CaB6 [Pm-3m] by DFT-PBEsol -> lowest optical phonon at the zone centre (negative if imaginary) 124.3 cm⁻¹, mean linear thermal expansion coefficient at 300 K 5.485 10⁻⁶/K, mean Grüneisen parameter at 300 K 1.135, heat capacity at constant pressure at 300 K 94.85 J/(mol K), entropy at 298.15 K 84.56 J/(mol K); vs experimental value: linear thermal expansion coefficient 6.5 10⁻⁶/K (cubic), standard entropy 18.47 cal/(mol K) (298 K)